Calculated properties

1. HfTi4V2N7 (space group R3m): PBEsol conventional cell volume (hexagonal axes) 392.8 Å³, number of formula units Z 3
2. SrHfPd$_2$ intermetallic (space group P4/mmm): r2SCAN unit-cell volume (4 atoms) 86.64 Å³
3. Ag$_2$TiSiO$_5$ (space group P4/nmm): r2SCAN unit-cell volume 228.8 Å³, number of atoms in the cell 18
4. SrBi$_2$O$_6$ (strontium bismuth oxide) (space group P$\bar{3}$1m): PET-OMAD-S (machine-learned potential) volume of the conventional unit cell (Z = 1) 143.5 Å³, volume per atom 15.94 Å³
5. AuCuAl$_2$Te$_4$ (gold copper aluminum telluride) (space group I$\bar{4}$2m): HSE06 conventional cell volume (16 atoms) 460.2 Å³, volume per atom 28.76 Å³
6. corundum-type rhodium(III) oxide: WC volume of the unit cell (hexagonal axes) 316.0 Å³, number of formula units Z 6, volume per atom 10.53 Å³
7. SrCaPb intermetallic (space group Pnma): HSE06 unit cell volume (12 atoms) 433.2 Å³, volume per atom 36.10 Å³
8. NaCdAs (sodium cadmium arsenide) (space group P6$_3$/mmc): r2SCAN volume of the conventional unit cell 145.6 Å³, number of atoms in the cell 6